First-principles data

| crystal | space group | case | method | result |
|---|---|---|---|---|
| Sc3PdPt2 | P4/mmm | - | r2SCAN | ε′(633 nm) -5.5; dielectric loss factor ε″ at 633 nm wavelength 6.3 |
| RhZnSn4 | I4/mcm | - | r2SCAN | ρλ along the worst axis 22.5 ×10⁻¹⁶ Ω m² |
| NiMnSe2 | P-3m1 | - | r²SCAN shifted to the HSE06 gap | long-wavelength limit of the optical refractive index n∞ 3.48; high-frequency dielectric constant 12.1; refractive index at 589 nm 4.20; optical birefringence (λ → ∞) 0.037; Δn at 589 nm 0.172; E_onset (direct absorption, α = 1/μm) 1.70 eV |
| As2Se3 (arsenic(III) selenide) | P-1 | fluorine-on-selenium substitution (FSe), Wyckoff site 2i, x = 0.32, y = 0.78, z = 0.89 | r²SCAN+rVV10 with HSE06 band edges | (−1/+1) charge transition level above the VBM 0.69 eV; (−1/+1) charge transition level below the CBM 1.21 eV |
| D019 Ti3In | P6_3/mmc | platinum-on-indium substitution (PtIn), 1 of 6 replaced | BLYP | DOS within ~0.4 eV of EF 1.384 states/eV per atom |
| Pd9GaSn2 | P4/mmm | - | r2SCAN | formation enthalpy -0.48 eV atom⁻¹ |
| Ba2BiNbO6 | C2/m | - | r²SCAN shifted to the HSE06 gap+SOC | long-wavelength limit of the optical refractive index n∞ 2.30; high-frequency dielectric constant 5.30; refractive index at 589 nm 2.43; optical birefringence (λ → ∞) 0.018; Δn at 589 nm 0.012; Abbe number (νd) 11 |
| Pb2HgO2Br2 | C2/m | - | r²SCAN+rVV10 | n(Pb 6s) per atom summed over filled states 1.9; occupied Pb 6s band center relative to the valence band maximum -6.18 eV; n(Pb 6p) per atom summed over filled states 1.0; occupied Pb 6p band center relative to the valence band maximum -2.93 eV; n(Hg 5d) per atom summed over filled states 9.8; occupied Hg 5d band center relative to the valence band maximum -6.04 eV |
| LaRuF6 | Fm-3m | - | r2SCAN | electron DOS mass mde 23 m₀; effective conduction band density of states (300 K) 2.8e+21 per cm³; energy separation to the next conduction band of the same spin 1.33 eV; hole effective mass 12 m₀; m*_DOS,h 11 m₀; VB effective density of states at room temperature 9.1e+20 per cm³ |
| RaY2O2 | I4/mmm | - | r²SCAN+rVV10 | compression modulus 34 GPa |
| Sr2Cu6P5 | I4/mmm | - | r2SCAN | C11 187 GPa; C12 48.9 GPa; C13 65.0 GPa; C33 162 GPa; C44 64.3 GPa; C66 40.4 GPa |
| SnWO4(010) [Pnna] with a WSe2(0001) [P6_3/mmc] overlayer | - | - | r²SCAN+rVV10 with HSE06 band edges | barrier height for holes going from WSe2 to SnWO4 0.38 eV; barrier height for electrons going from SnWO4 to WSe2 0.02 eV |
| SrZrSi2O7 | C2 | - | PBEsol | conduction-band effective mass 2.34 m₀ |
| Ti8Ta | I4/mmm | (110) facet, 18.4 Å thick film | r2SCAN | DOS within ~0.2 eV of EF 1.738 states/eV per atom |
| Ru2VSb | Fm-3m | - | r2SCAN | compression modulus 220 GPa |
| Pb3ZnSeTe3 | Cm | - | PBEsol | lowest optical-branch frequency at the BZ center (negative for an imaginary mode) 27.77 1/cm |